Calculated properties

[PBEsol] CsCl-type RhIn: cell volume (Z = 1) = 32.47 Å³, volume per atom = 16.24 Å³
[r2SCAN+SOC] Zn2Ta in #139: unit cell volume (Z = 2) = 90.22 Å³